Simulation summary

TaZrN2 [Pmma] | DFT-HSE06 | unit cell volume: 88.85 Å³ | number of formula units Z: 2 | volume per atom: 11.11 Å³